Computed values

When Li4MgP2 in R3m is calculated with a fit to the RPA's screening (on r²SCAN's bands), the inverse screening length is 1.17 Å⁻¹.

When Hg2InSe3I in P21 is calculated with a fit to the RPA's screening (on r²SCAN's bands), the inverse screening length is 1.17 Å⁻¹.

We ran a fit to the RPA's screening (on r²SCAN's bands) on Ba2Sr2Ti3GeO12 in R-3m and found that its inverse screening length is 1.41 Å⁻¹.

When Cu2ZrCl6 in P-3 is calculated with a fit to the RPA's screening (on r²SCAN's bands), the inverse screening length is 1.27 Å⁻¹.

When Ga2SeS in P-3m1 is calculated with a fit to the RPA's screening (on r²SCAN's bands), the inverse screening length is 1.22 Å⁻¹.

We ran a fit to the RPA's screening (on r²SCAN's bands) on Cs2LaYS4 in R-3m and found that its inverse screening length is 1.23 Å⁻¹.